Computed values

Q: What does GGA-PBE give for rock salt LaS?
A: The density is 5.58 g/cc, the decomposition energy (negative if stable) is -270 meV/atom, the atomization energy per atom is 5.82 eV/atom and the N(E$_{F}$) is 0.63 per eV per atom.
Measurements on it find a density of 5.75 g/cm³ (293 K) and a cohesive energy of 281 kcal/mol (298 K).

Q: What does r²SCAN give for ZrMnFe [Imma]?
A: The density is 7.29 g/cc, the decomposition energy (negative if stable) is 53 meV/atom, the atomization energy per atom is 4.66 eV/atom and the N(E$_{F}$) is 0.76 per eV per atom.